Calculated properties

| Formula | Space group | Method | Remark | Bulk modulus [GPa] |
|---|---|---|---|---|
| orthorhombic CaSc2Se4 | Cmcm | r2SCAN | - | 65 |
| trigonal Ti3SSe3Te2 | P3m1 | rVV10 | - | 36 |
| tetragonal MoFe4Al3 | P4/mmm | r2SCAN | - | 136 |
| tetragonal NaMgSb | P4/nmm | r2SCAN+rVV10 | - | 30 |
| hexagonal MnOs | P-6m2 | r2SCAN | - | 211 |
| monoclinic MgPb4TeS3Se | Cm | PET-OMAD-S (machine-learned potential) | - | 46 |
| orthorhombic YCuGa2 | Cmmm | r2SCAN | - | 95 |
| monoclinic PtAu3In2 | C2/m | PBEsol | - | 121 |
| tetragonal Ir3GaAl2 | P4/mmm | r2SCAN | - | 251 |
| Ba2IrCuGa6 | R-3m | r2SCAN | - | 71 |
| cubic Nb6GaBi | Pm-3 | PET-MAD-S 1.6 (machine-learned potential) | doubtful: the cell is unstable against strain in DFT | 145 |
| trigonal Mg2B | P-3m1 | r2SCAN | - | 69 |
| tetragonal RhPd2Zn3 | P4/mmm | r2SCAN | - | 172 |
| Mn3Fe4V6O24 | P-1 | r2SCAN+U | - | 100 |